{"formula": "hexagonal Mg(0001) on a cubic LiBr(100) substrate", "xc": "r²SCAN+rVV10 with HSE06 band edges", "remark": "this method failed a lab check: a barrier's change between two metals on one substrate", "electron barrier [eV]": 2.74, "hole barrier [eV]": 3.39}
{"formula": "glassy GeSiSbTe (atomic ratio Ge:Si:Sb:Te = 20:14:20:46)", "xc": "r²SCAN with HSE06's shift", "remark": "a learned potential made the glass", "refractive index at 1550 nm": 4.437}
{"formula": "MgHfIrPt", "sg": "I-4m2, no. 119", "xc": "r2SCAN", "field gradient Vzz (Mg) [×10²¹ V/m²]": -0.07, "field gradient's asymmetry (Mg)": 0.00, "quadrupole coupling size (Mg) [MHz]": 0.344, "highest NQR line (Mg) [MHz]": 0.103, "field gradient's asymmetry (Hf)": 0.00}
{"formula": "Cs2PdHg2H4", "sg": "I4/mmm, no. 139", "xc": "r2SCAN", "mean Bader basin volume (Cs) [Å³]": 38.5, "mean Bader basin volume (Pd) [Å³]": 20.2, "mean Bader basin volume (Hg) [Å³]": 36.7, "mean Bader basin volume (H) [Å³]": 12.0}
{"formula": "Rb2ZrBr5I", "sg": "I4mm, no. 107", "xc": "PBEsol", "volume [Å³ per atom]": 34.9}
{"formula": "Ga4GeAs2S", "sg": "I-42m, no. 121", "xc": "the study of doping limits (r²SCAN+rVV10, against HSE06's band edges)", "n-type doping limit below the conduction-band bottom [eV]": 0.76, "p-type doping limit above the valence-band top [eV]": 0.42}
{"formula": "Mn2Al3Si3O11(OH)3", "sg": "P21/m, no. 11", "xc": "BLYP", "energy of formation [eV per atom]": -2.38}
{"formula": "Mg5AlSn4", "sg": "P4/mmm", "xc": "r2SCAN", "absorption of a small sphere in water (400 to 700 nm) [μm²/μm³]": 8.0, "absorption of a small sphere in water (700 to 1350 nm) [μm²/μm³]": 2.7}